When orthorhombic OsMn (Pmma, no. 51) is calculated with r2SCAN meta-GGA, the site magnetic moment (max.) is 3.20 μ_B, the magnetisation μ0M is 0.00 T, the magnitude of the spin polarisation P at the Fermi energy is 0.00 % and the ferromagnetic stabilization energy relative to the lowest competing magnetic order is -15 meV per magnetic atom.